First-principles data

| Crystal | Space group | System | Theory | Remark | Result |
|---|---|---|---|---|---|
| La4AuAsSe2 | P2/m | - | r2SCAN+rVV10 | metallic, and in good metals electrons carry most of the heat | ratio of bulk to shear moduli (K/G) 2.45; speed of sound (longitudinal) 3.90 km s⁻¹; shear wave velocity 2.00 km s⁻¹; Debye velocity 2.24 km s⁻¹; θ_Debye 218 K; κL,min 0.47 W/m·K |
| AuInSe₄ (gold indium selenide) | C2/m | - | hybrid DFT (HSE06) | doubtful: it relaxed to a cell whose proportions differ from the given one's by over 8% | lowest zone-center optical phonon frequency (negative if imaginary) 42.42 1/cm |
| intermetallic VCo₆Ga | P4/mmm | - | DFT (r2SCAN) | - | V 3d electron count per atom (filled states) 3.9; EF-referenced center of mass of the occupied V 3d partial DOS -2.90 eV; Co 3d electron count per atom (filled states) 7.8; EF-referenced center of mass of the occupied Co 3d partial DOS -2.78 eV; Ga 4s electron count per atom (filled states) 1.3; EF-referenced center of mass of the occupied Ga 4s partial DOS -7.92 eV |
| ordered Cs₀.₈Rb₀.₂F | I4/m | - | DFT (r2SCAN) | - | ΔHf -2.85 eV/atom |
| intermetallic V₂ZnPd₅ | I4/mmm | - | DFT (r2SCAN) | - | lowest zone-center optical phonon frequency (negative if imaginary) 70.56 1/cm |
| WSiO₅ | C2/c | - | hybrid DFT (HSE06) | - | calculated minimum direct band gap 3.86 eV; bandgap calculated with spin–orbit coupling (SOC) 3.80 eV; calculated direct band gap with SOC 3.80 eV |
| Sn3B4O9 | P21/c | - | DFT (r2SCAN) | - | electron effective mass along b 1.0 mₑ; electron effective mass along a direction 2° from [001] 1.1 mₑ; conduction-band effective mass 2° off the bc-plane normal 3.6 mₑ |
| Ca₃As₂P | P6̄2m | - | hybrid DFT (HSE06) | - | high-frequency dielectric constant ε∞ 8.03; refractive index 2.83; optical birefringence 0.972; electronic zero-frequency reflectivity R(0) 0.229; high-frequency polarizability α∞ 25.4 Å³ per formula unit |
| orthorhombic Li₃AlF₆ | - | Liᵢ, in the growth that favours it most | r2SCAN with HSE06 band edges | further charges may be stable | E_f(q = +1, EF = E_VBM) -6.38 eV; E_f(q = -1, EF = E_VBM) 13.75 eV |
| Cu₂MgSiSe₂S₂ | C2 | - | DFT (r2SCAN) | signs depend on the cell's orientation | r63 (ionic) -0.41 pm/V; r32 (ionic) -0.37 pm/V; r52 (ionic) -0.33 pm/V; r12 (ionic) 0.36 pm/V; r43 (ionic) -0.25 pm/V; r61 (ionic) 0.06 pm/V |
| intermetallic NbRuCu₄ | F4̄3m | - | PET-OMat-S (machine-learned potential) | - | atomic volume 13.0 Å3/atom |
| β-V2O5 | P21/m | (001) surface | r2SCAN+rVV10 | - | surface ionization potential 9.09 eV |
| TiNb3Si8 | Cm | - | DFT (r2SCAN) | - | ΔHf -0.43 eV/atom |
| Ca2PtSnO6 | P21/c | Pt on Ca's site | r2SCAN with HSE06 band edges | further charges may be stable | trap level Et − Ev (2+/+) 1.07 eV; trap depth Ec − Et (2+/+) 1.68 eV; trap level Et − Ev (+/0) 1.48 eV; trap depth Ec − Et (+/0) 1.28 eV |
| SiSeS | C2/m | - | r2SCAN+rVV10 | - | hole effective mass at 4° from the c axis 1.2 mₑ; mh* along b 1.3 mₑ; hole effective mass at 4° from the a* axis 4.5 mₑ |
| ScGeO₂(BO₃) | P2₁/c | - | DFT (r2SCAN) | - | calculated minimum direct band gap 3.58 eV |